{"formula": "Sc2PO", "sg": "R-3m", "xc": "optB88-vdW", "unit cell volume (hexagonal axes, Z = 3) [Å³]": 176.4, "volume per atom [Å³]": 14.70}
{"formula": "B33 ZrNi", "sg": "Cmcm", "xc": "GGA-PBEsol", "unit cell volume (Z = 4) [Å³]": 129.3}
{"formula": "CsK3Ag2Sb2", "sg": "Pm", "xc": "PET-OMat-S+D3(BJ) (machine-learned potential)", "unit cell volume [Å³]": 281.2, "number of formula units Z": 1}
{"formula": "K3CuC4N4", "sg": "R3c", "xc": "PET-OMat-S (machine-learned potential)", "unit cell volume (hexagonal axes) [Å³]": 1444, "number of atoms in the cell": 72}
{"formula": "Ti2TeSe5", "sg": "Pm", "xc": "r2SCAN+D3(BJ)", "unit cell volume [Å³]": 182.2, "number of formula units Z": 1, "volume per atom [Å³]": 22.78}
{"formula": "AgAuHgO4", "sg": "P-1", "xc": "MACE-MPA-0 (machine-learned potential)", "unit cell volume [Å³]": 193.2, "number of formula units Z": 2}
{"formula": "CuAl2-type Pb2Au", "xc": "PET-MAD-S 1.6 (machine-learned potential)", "unit cell volume (Z = 4) [Å³]": 317.5, "volume per atom [Å³]": 26.46}
{"formula": "BeZnHg3Te5", "sg": "P1", "xc": "r²SCAN", "unit cell volume (10 atoms) [Å³]": 309.9}
{"formula": "zinc-blende MgSe", "xc": "HSE", "unit cell volume (Z = 4) [Å³]": 211.4, "volume per atom [Å³]": 26.43}
{"formula": "LuCu2O4", "sg": "I41/a", "xc": "GGA-PBEsol", "unit cell volume (Z = 4) [Å³]": 291.2, "volume per atom [Å³]": 10.40}
{"formula": "NbWRuCo5", "sg": "Pmm2", "xc": "MACE-MPA-0 (machine-learned potential)", "unit cell volume [Å³]": 99.54, "number of atoms in the cell": 8}
{"formula": "wurtzite CdS", "sg": "P6_3mc", "xc": "r²SCAN", "unit cell volume [Å³]": 101.6, "number of atoms in the cell": 4}
{"formula": "Au2Si", "sg": "Fm-3m", "xc": "PET-OMat-S (machine-learned potential)", "unit cell volume [Å³]": 221.6, "number of atoms in the cell": 12, "volume per atom [Å³]": 18.47}
{"formula": "Mn2Nb5", "sg": "R-3m", "xc": "r2SCAN+rVV10", "unit cell volume (hexagonal axes) [Å³]": 328.8, "number of formula units Z": 3, "volume per atom [Å³]": 15.66}
{"formula": "CoPd2PtNi4", "sg": "P4/mmm", "xc": "LDA", "unit cell volume [Å³]": 94.53, "number of formula units Z": 1, "volume per atom [Å³]": 11.82}
{"formula": "rutile TaO2", "xc": "GGA-PBE", "unit cell volume (6 atoms) [Å³]": 71.98, "volume per atom [Å³]": 12.00}
{"formula": "CeScSb", "sg": "I4/mmm", "xc": "r²SCAN", "unit cell volume (12 atoms) [Å³]": 339.7, "volume per atom [Å³]": 28.31}
{"formula": "Ga4NAs2Sb", "sg": "I-4", "xc": "BEEF-vdW", "unit cell volume [Å³]": 349.4, "number of atoms in the cell": 16}
{"formula": "Rh7Co", "sg": "Fm-3m", "xc": "r²SCAN", "remark": "not the ground state; doubtful", "unit cell volume [Å³]": 433.5, "number of atoms in the cell": 32}
{"formula": "Ca3Be23Si4", "sg": "P321", "xc": "r²SCAN", "unit cell volume (30 atoms) [Å³]": 358.2}
{"formula": "Ag2Au3Ga", "sg": "C2/c", "xc": "r²SCAN", "unit cell volume (24 atoms) [Å³]": 416.2}
{"formula": "FeMoO4", "sg": "P-1", "xc": "r²SCAN", "unit cell volume (Z = 4) [Å³]": 319.7}
{"formula": "Li2CoFeO4", "sg": "P2/m", "xc": "r2SCAN+U", "unit cell volume (Z = 1) [Å³]": 68.48, "volume per atom [Å³]": 8.560}
{"formula": "Sc2RuAu", "sg": "P4/mmm", "xc": "r²SCAN", "unit cell volume [Å³]": 70.72, "number of formula units Z": 1}